Crystal & Space group & Case & Functional & Share of the density of states projected onto magnetic ions at the poorer gap edge in dynamical mean-field theory (0 if there is no gap or a wide band sets it) [%] \\
\hline
MnMoC & P2$_1$/c, #14 & double counting: fixed, bands: pbesol, kelvin: 600 & PBEsol+DMFT at 600 K with a fixed double counting & 0.00 \\
VTi$_2$O$_4$ & Fdd2, #43 & u: 7.0, double counting: following, bands: r2scan, kelvin: 600 & r²SCAN+DMFT at 600 K with U = 7 eV & 0.00 \\
MnLa$_3$N$_5$ & I4/mcm, #140 & double counting: fixed, bands: r2scan, kelvin: 600 & r²SCAN+DMFT at 600 K with a fixed double counting & 0.00 \\